DFT results

NaAg3HfTe4 (space group P-43m, cubic) / SevenNet-0 (machine-learned potential) / cell volume per atom 33.3 A^3/atom
VNiAs (space group Pnma, orthorhombic) / r2SCAN / bulk elastic modulus 153 GPa